At the Boltzmann equation in r2SCAN level, cubic aluminum antimonide shows a wave-like tunneling fraction of the lattice thermal conductivity at 300 K from the Boltzmann transport equation with r2SCAN of 0.41 %, an anisotropy factor κ_lat(max)/κ_lat(min) at T = 300 K from the BTE with the r2SCAN meta-GGA of 1.00, a lowest directional κ_L at 300 K (r2SCAN, phonon BTE) of 61.27 W m-1 K-1, a mean phonon Γ/ω at 300 K (r2SCAN BTE) of 0.17 % and an average lattice thermal conductivity at 300 K (r2SCAN) of 61.3 W m-1 K-1. When it is measured, the thermal conductivity is 0.56 W/(cm K) (zincblende, 300 K).

According to Boltzmann equation in r2SCAN, monoclinic Lu2O3 (C2/m) has a wave-like tunneling fraction of the lattice thermal conductivity at 300 K from the Boltzmann transport equation with r2SCAN of 9.06 %, an anisotropy factor κ_lat(max)/κ_lat(min) at T = 300 K from the BTE with the r2SCAN meta-GGA of 1.42, a lowest directional κ_L at 300 K (r2SCAN, phonon BTE) of 4.31 W m-1 K-1, a mean phonon Γ/ω at 300 K (r2SCAN BTE) of 2.96 % and an average lattice thermal conductivity at 300 K (r2SCAN) of 5 W m-1 K-1. As measured, Lu2O3 (Ia-3) has a thermal conductivity of 12.2 W/(m K) (undoped).

According to Boltzmann equation in r2SCAN, Al4CO4 (Cmc21) has a wave-like tunneling fraction of the lattice thermal conductivity at 300 K from the Boltzmann transport equation with r2SCAN of 0.55 %, an anisotropy factor κ_lat(max)/κ_lat(min) at T = 300 K from the BTE with the r2SCAN meta-GGA of 1.61, a lowest directional κ_L at 300 K (r2SCAN, phonon BTE) of 37.10 W m-1 K-1, a mean phonon Γ/ω at 300 K (r2SCAN BTE) of 0.39 % and an average lattice thermal conductivity at 300 K (r2SCAN) of 47.73 W m-1 K-1.

According to Boltzmann equation in r2SCAN, CaTi(BO3)2 (R-3, No. 148) has a wave-like tunneling fraction of the lattice thermal conductivity at 300 K from the Boltzmann transport equation with r2SCAN of 4.62 %, an anisotropy factor κ_lat(max)/κ_lat(min) at T = 300 K from the BTE with the r2SCAN meta-GGA of 1.69, a lowest directional κ_L at 300 K (r2SCAN, phonon BTE) of 5.91 W m-1 K-1, a mean relative phonon linewidth at 300 K (r2SCAN) of 1.5 % and an average lattice thermal conductivity at 300 K from the Boltzmann transport equation with r2SCAN of 8.61 W m-1 K-1.